Calculated properties

We ran GGA-PBEsol on BaCa2LaNi (P4/mmm) (remark: without LO-TO splitting) and found that its highest phonon wavenumber at q = 0 (without LO–TO splitting) is 188 cm⁻¹.